crystal; space group; case; theory; result
Be4GaNO4; Imm2; temperature: 300, grain: 20; r2SCAN; "highest principal lattice thermal conductivity (LTC) at 300 K from an r2SCAN phonon BTE calculation 88.42 W/m·K; direction-averaged phonon thermal conductivity of the isotopically pure crystal at 300 K from the Boltzmann transport equation with r2SCAN 60.79 W/m·K; τ_4ph⁻¹/τ_tot⁻¹ for heat-carrying modes (r2SCAN-BTE, T = 300 K) 3.9 %; MFP below which phonons contribute 50% of κ_lat at 300 K (r²SCAN, BTE) 46.4 nm; aa component of the lattice thermal conductivity tensor at 300 K (BTE with r2SCAN force constants) 88.42 W/m·K; lattice thermal conductivity along the b axis at 300 K (BTE, r2SCAN) 70.13 W/m·K"
CdHg2MgSe4; I-42m; -; r²SCAN+rVV10; highest principal lattice thermal conductivity (LTC) at 300 K from an r2SCAN phonon BTE calculation 0.72 W/m·K
As4Ge3; Pnma; temperature: 300; r2SCAN; "highest principal lattice thermal conductivity (LTC) at 300 K from an r2SCAN phonon BTE calculation 26.14 W/m·K; direction-averaged phonon thermal conductivity of the isotopically pure crystal at 300 K from the Boltzmann transport equation with r2SCAN 11.69 W/m·K; τ_4ph⁻¹/τ_tot⁻¹ for heat-carrying modes (r2SCAN-BTE, T = 300 K) 6.7 %; MFP below which phonons contribute 50% of κ_lat at 300 K (r²SCAN, BTE) 95.2 nm; aa component of the lattice thermal conductivity tensor at 300 K (BTE with r2SCAN force constants) 1.98 W/m·K; lattice thermal conductivity along the b axis at 300 K (BTE, r2SCAN) 5.37 W/m·K"
BeCs2SnTe4; C2/c; temperature: 300; r2SCAN; "highest principal lattice thermal conductivity (LTC) at 300 K from an r2SCAN phonon BTE calculation 0.39 W/m·K; direction-averaged phonon thermal conductivity of the isotopically pure crystal at 300 K from the Boltzmann transport equation with r2SCAN 0.33 W/m·K; τ_4ph⁻¹/τ_tot⁻¹ for heat-carrying modes (r2SCAN-BTE, T = 300 K) 15.6 %; MFP below which phonons contribute 50% of κ_lat at 300 K (r²SCAN, BTE) 19.6 nm; aa component of the lattice thermal conductivity tensor at 300 K (BTE with r2SCAN force constants) 0.38 W/m·K; lattice thermal conductivity along the b axis at 300 K (BTE, r2SCAN) 0.38 W/m·K"
Al10MgO16; R3m; -; r2SCAN; "highest principal lattice thermal conductivity (LTC) at 300 K from an r2SCAN phonon BTE calculation 26.04 W/m·K; lattice thermal conductivity enhancement on isotopic purification at 300 K (r2SCAN) 0.3 %"
AgAs2Se6TlZn2; I222; temperature: 300; r2SCAN; "highest principal lattice thermal conductivity (LTC) at 300 K from an r2SCAN phonon BTE calculation 0.35 W/m·K; direction-averaged phonon thermal conductivity of the isotopically pure crystal at 300 K from the Boltzmann transport equation with r2SCAN 0.32 W/m·K; τ_4ph⁻¹/τ_tot⁻¹ for heat-carrying modes (r2SCAN-BTE, T = 300 K) 20.8 %; MFP below which phonons contribute 50% of κ_lat at 300 K (r²SCAN, BTE) 1.5 nm; aa component of the lattice thermal conductivity tensor at 300 K (BTE with r2SCAN force constants) 0.28 W/m·K; lattice thermal conductivity along the b axis at 300 K (BTE, r2SCAN) 0.31 W/m·K"
Ra2Si; Pnma; -; r2SCAN; highest principal lattice thermal conductivity (LTC) at 300 K from an r2SCAN phonon BTE calculation 0.85 W/m·K
chalcopyrite CdSnP2; I-42d; -; r²SCAN+rVV10; highest principal lattice thermal conductivity (LTC) at 300 K from an r2SCAN phonon BTE calculation 17.03 W/m·K